{"compound": "L10 TiGa", "method": "PET-OMAD-S (machine-learned potential)", "formation enthalpy [eV per atom]": -0.5}
{"compound": "TaSb₂", "space_group": "I4/mcm", "method": "PBEsol", "DOS near E_F (about ±0.2 eV) [states/eV per atom]": 0.607, "intraband plasma frequency ω_p (isotropic average) [eV]": 4.346, "bare in-plane plasma frequency ω_p,ab [eV]": 3.981, "ω_p ∥ c [eV]": 4.997, "product of resistivity and electron mean free path, averaged over directions [10⁻¹⁶ Ω m²]": 13.40, "ab-plane ρ × λ [10⁻¹⁶ Ω m²]": 16.32}
{"compound": "4H polytype of SiC containing 10^20.27 Al dopant atoms/cm³ after growth at 2200 °C with anion share 1", "method": "r2SCAN", "log₁₀ of the free-hole density n_h in cm⁻³": 19.97, "log10 of the compensating charge density in cm⁻³": 15.96, "supersaturation expressed as a chemical potential difference [eV]": -0.398}
{"compound": "Cd₂SeTe", "space_group": "P4̄m2", "method": "Stillinger-Weber (force field)", "cell volume per atom [Å³/atom]": 31}